Calculated properties

Crystal	Symmetry	Theory	Computed band gap [eV]
KCuPuSe2S	#11	HSE06	0.00